Simulation summary

N12 predicts that FeRh2In in P4/mmm has a formation energy per atom of -0.21 eV/atom.
DFT-r2SCAN gives IrPdPt$_2$ in P4/mmm, tetragonal a volume-normalized absorption cross section of a small nanosphere in water (400–700 nm) of 9.5 μm²/μm³ and a volume-normalized absorption cross section of a small nanosphere in water (700–1350 nm) of 1.8 μm²/μm³.
r2SCAN+rVV10 gives GeP3 in R-3m a formation energy per atom of 0.01 eV/atom.
DFT-r2SCAN predicts that the lanthanum cobalt ruthenium germanide La₂CoRuGe₂ in #115 has an elastic modulus c$_{11}$ of 148 GPa, an elastic modulus c$_{12}$ of 49.6 GPa, an elastic modulus c$_{13}$ of 41.0 GPa, an elastic modulus c$_{33}$ of 73.4 GPa, an elastic modulus c$_{44}$ of 23.1 GPa and an elastic modulus c$_{66}$ of 87.1 GPa.
DFT-r2SCAN predicts that K$_2$BaBe$_2$H$_8$ in R$\bar{3}$m, rhombohedral has an energy separation between the two highest valence bands of 0.27 eV.
r2SCAN+rVV10 predicts that Sr$_3$ZnAl in Cmcm, orthorhombic has an elastic modulus c$_{44}$ of 15.4 GPa, an elastic modulus c$_{55}$ of 14.6 GPa and an elastic modulus c$_{66}$ of 16.8 GPa.
MACE-MPA-0 (machine-learned potential) predicts that the Ga$_{\mathrm{Si}}$ defect in reidite (zirconium silicate) (site fraction 1/10) has a substitution energy of 4.07 eV.
r2SCAN with spin–orbit coupling predicts that electrons in the conduction band of paratellurite (tellurium dioxide) has a (S²σ/τ)_max at T = 300 K of 17 ×10¹⁰ W/(m K² s), a (S²σ/τ)_max at T = 600 K of 38 ×10¹⁰ W/(m K² s) and a (S²σ/τ)_max at T = 900 K of 52 ×10¹⁰ W/(m K² s).
DFT-r2SCAN gives C15 SrPd$_2$ a formation energy per atom of -0.66 eV/atom.
r2SCAN+rVV10 predicts that LaIn$_2$Bi in P4/mmm, tetragonal has a ρλ along the worst axis of 13.4 ×10⁻¹⁶ Ω m².
r2SCAN+rVV10 predicts that CsUS$_3$ in Pm$\bar{3}$m, cubic has a convex hull distance ΔE$_{hull}$ of 0.0 meV atom⁻¹, an energy of cohesion of 4.87 eV/atom and a crystal density of 5.45 g/cm^3.
r2SCAN+rVV10 predicts that a cubic Mo(111)/trigonal SrGeTeO$_6$(11$\bar{2}$2) stack has a smallest cross-interface atomic separation of 2.01 Å and an interface dipole of -0.17 eV.
DFT (LDA) gives MnB$_4$ (manganese tetraboride) in Immm, orthorhombic a DOS within ~0.2 eV of E$_F$ of 0.213 states/eV per atom, a spin polarization P close to the Fermi level of 1.65 % and a highest spin magnetic moment among all atomic sites of 0.460 μ_B.
HSE06 with spin–orbit coupling gives free holes in BaAuSe$_3$ in P2$_1$/m, monoclinic a thermopower S with 1e+18 carriers/cm³ at 300 K of -2 μV K⁻¹, a thermopower S with 1e+19 carriers/cm³ at 300 K of -2 μV K⁻¹, a thermopower S with 1e+20 carriers/cm³ at 300 K of 2 μV K⁻¹ and a thermopower S with 1e+21 carriers/cm³ at 300 K of -3 μV K⁻¹.
r2SCAN+rVV10 with dielectric-dependent hybrid r2SCAN band edges predicts that cubic GaP(100) on a tetragonal ZnSnP$_2$(100) substrate, fit 3 (remark: not checked against measurements) has a valence-band edge of GaP above that of ZnSnP$_2$ of -0.23 eV and a conduction-band edge of GaP above that of ZnSnP$_2$ of 0.29 eV.
r2SCAN+U+rVV10 predicts that CrCl$_3$·6H$_2$O in C2/c, monoclinic has a convex hull distance ΔE$_{hull}$ of 0.0 meV atom⁻¹ and a crystal density of 1.96 g/cm^3. Experimentally, it has a density of 1.835 g/cm³ (bright green isomer, (Cr(H2O)4Cl2)Cl.2H2O, 298 K).
r2SCAN+U gives ZnNiSnO4 in Imma an electron effective mass for density of states calculations of 0.27 m_0, a conduction-band effective DOS at 300 K of 3.6e+18 cm⁻³, a separation between the lowest conduction band and the next one of the same spin of 2.03 eV, a hole effective mass of 2.2 m_0, a hole density-of-states effective mass of 5.3 m_0 and an effective DOS N$_v$ (T = 300 K) of 3.1e+20 cm⁻³.
r2SCAN with HSE06 band edges predicts that the V$_{\mathrm{Sr}}$ defect in double perovskite Sr$_2$YSbO$_6$ (in the growth limit that most favours this defect) has a formation energy at the VBM for charge state +4 of 2.87 eV, a formation energy at the VBM for charge state +2 of 3.15 eV, a formation energy at the VBM for charge state +1 of 3.14 eV, a formation energy at the VBM for charge state -1 of 5.00 eV and a formation energy at the VBM for charge state -2 of 6.48 eV.
r2SCAN with spin–orbit coupling gives CuMnS$_2$ in I$\bar{4}$2d, tetragonal a local orbital moment on Cu for spin quantisation along the c axis of 0.025 μ_B and a copper orbital moment m$_{orb}$ for S ∥ a of 0.025 μ_B.
r2SCAN+rVV10 predicts that Pm-3m CuAu3(111) on P-3m1 SrMg2Sb2(0001) has a smallest cross-interface atomic separation of 2.64 Å and an interface dipole of 1.76 eV.
r2SCAN+rVV10 predicts that SrCaGe$_2$TeS$_3$ in Pm, monoclinic has an electron effective mass m* of 0.62 m_0.
DFT-r2SCAN gives Ca$_5$CuAg$_2$ in Pbam, orthorhombic a ρλ along the worst axis of 26.5 ×10⁻¹⁶ Ω m².
DFT-r2SCAN gives Ga$_2$Al$_2$P$_3$N in P3m1, trigonal a lowest Γ-point phonon frequency excluding acoustic modes (imaginary reported as negative) of 69.53 1/cm.
r2SCAN+rVV10 predicts that KCuTe in P6$_3$/mmc, hexagonal (temp. 300 K) has a κ-weighted median phonon group velocity for transport along the least conductive direction of 1.5 km/s and a median lifetime of the phonons responsible for heat conduction along the hardest heat-flow direction of 13 ps.
G0W0+BSE gives C$_8$H$_9$NO in P$\bar{1}$, triclinic a binding energy of the lowest Q = 0 exciton of 1.964 eV, a lowest dipole-allowed exciton energy of 4.984 eV and a refractive index at 589 nm including excitonic effects of 1.726.
DFT-r2SCAN gives Co$_2$Ni$_3$Si$_{10}$ in Immm, orthorhombic ((001) in-plane biaxial strain of +1.2%) a volume per atom of 12.9 Å3/atom.
DFT-r2SCAN gives Pd$_5$Ge (001) in C2/m, monoclinic (terminated by 2 Pd over Pd and, on the other side, terminated by Pd over Ge) a γ$_{avg}$ of 1.51 J m⁻² and a mean direction-averaged surface stress (tensile positive) of 1.1 N/m.
DFT-r2SCAN predicts that amorphous Co72B23Ta5 (remark: a learned potential made the glass) has a harmonic vibrational heat capacity per unit mass at 500 K of 0.434 J/g·K and a harmonic vibrational heat capacity per unit mass at 600 K of 0.442 J/g·K.
DFT-r2SCAN predicts that a randomly substituted solid solution of Sc$_5$Si$_{1.5}$Ga$_{1.5}$ in P6$_3$/mcm, hexagonal has a mixing enthalpy of -5.9 meV atom⁻¹, a ΔH$_{mix}$/[x(1 − x)] of -0.063 eV per shared site, a crystal density of 3.80 g/cm^3 and a volume expansion relative to Vegard's rule of -0.1 %.
r2SCAN+rVV10 gives Ca$_6$SbAs$_3$ in Cmc2$_1$, orthorhombic a b-axis hole effective mass of 0.82 m_0, a hole effective mass along [100] of 1.3 m_0 and a hole effective mass along c of 1.9 m_0.
DFT-r2SCAN predicts that FePd$_6$Pt$_2$ in P4$_2$/mnm, tetragonal has a density of states at the Fermi level with spin-orbit coupling of 0.80 per eV per atom.
DFT-r2SCAN predicts that LiLuPdSi in F$\bar{4}$3m, cubic has a shortest Li–Lu distance of 2.74 Å, a shortest Li–Si distance of 2.74 Å and a shortest Lu–Pd distance of 2.74 Å.